Task: estimate the DFT-PBEsol result for Al₂NP in P3m1, #156.
Answer: cell volume V 60.03 Å³ and number of atoms in the cell 4

Q: What does RPBE give for ordered Sc₀.₇₅Al₀.₂₅N in Cmmm, #65?
A: The cell volume V is 176.1 Å³ and the number of atoms in the cell is 16.

Task: estimate the DFT-r2SCAN result for MgYIr4 in F-43m.
Answer: cell volume V 411.0 Å³, number of formula units Z 4 and volume per atom 17.12 Å³

Q: What does r2SCAN+rVV10 give for Ni₄Pd in I4/m, #87?
A: The cell volume V is 113.7 Å³ and the number of formula units Z is 2.

Q: What does PET-OMat-S (machine-learned potential) give for rock-salt SnTe in Fm-3m?
A: The cell volume V is 262.7 Å³ and the number of atoms in the cell is 8.

Task: estimate the SevenNet-0 (machine-learned potential) result for Mg₂CdZnS₂O₂ in Pm, #6.
Answer: cell volume V 142.4 Å³ and number of formula units Z 1

Q: What does vdW-DF3-opt1 give for RuC₂ in Pmmn, #59?
A: The cell volume V (6 atoms) is 57.13 Å³.

Task: estimate the DFT-PBE result for spinel mercury chromium selenide.
Answer: cell volume V (Z = 8) 1290 Å³

Q: What does DFT-r2SCAN give for TlWSbO₆ in Ima2, #46?
A: The cell volume V is 547.9 Å³ and the number of atoms in the cell is 36.

Task: estimate the r2SCAN+rVV10 result for cubic double perovskite Ba₂LuBiO₆.
Answer: cell volume V 614.4 Å³ and number of atoms in the cell 40

Q: What does PET-OMAD-S (machine-learned potential) give for Cs₂KInCl₄ in P2/m, #10?
A: The cell volume V is 283.0 Å³ and the number of atoms in the cell is 8.

Q: What does MACE-MPA-0 (machine-learned potential) give for PdAgSn8 in C222?
A: The cell volume V (Z = 2) is 510.3 Å³.

Task: estimate the PET-OMAD-S (machine-learned potential) result for open-framework elemental silicon (Si24).
Answer: cell volume V (24 atoms) 517.3 Å³

Q: What does DFT-r2SCAN give for thorium diphosphate in R3̄, #148?
A: The cell volume V (hexagonal axes, 240 atoms) is 4169 Å³.

Task: estimate the DFT-PBEsol result for silver antimony ditelluride in Pnma, #62.
Answer: cell volume V (Z = 4) 495.8 Å³ and volume per atom 30.99 Å³

Q: What does DFT-r2SCAN give for LaRhSbO in P4/nmm?
A: The cell volume V is 161.4 Å³, the number of atoms in the cell is 8 and the volume per atom is 20.17 Å³.

Task: estimate the r2SCAN+rVV10 result for lithium metaphosphate in R3̄, #148.
Answer: cell volume V (hexagonal axes) 1299 Å³ and number of atoms in the cell 90

Task: estimate the MACE-MPA-0 (machine-learned potential) result for NiIr in Fd-3m.
Answer: cell volume V 416.3 Å³, number of atoms in the cell 32 and volume per atom 13.01 Å³

Task: estimate the r2SCAN+rVV10 result for NaBi₃S₅ in C2/m, #12.
Answer: cell volume V 899.6 Å³ and number of atoms in the cell 36

Task: estimate the DFT-r2SCAN result for Pb5V3O12F in P63/m.
Answer: cell volume V (Z = 2) 668.6 Å³ and volume per atom 15.92 Å³

Q: What does GFN1-xTB (tight binding) give for Pb₄SSe₃ in Imma, #74?
A: The cell volume V is 802.8 Å³ and the number of formula units Z is 4.

Task: estimate the DFT (LDA) result for V4CrMn in P4/mmm.
Answer: cell volume V 70.61 Å³ and number of formula units Z 1

Q: What does DFT-HSE06 give for Pd3Cd in P63/mmc?
A: The cell volume V (Z = 2) is 128.3 Å³.

Q: What does DFT-HSE06 give for In₄SiCS₂ in I4̄2m, #121?
A: The cell volume V (Z = 2) is 379.5 Å³ and the volume per atom is 23.72 Å³.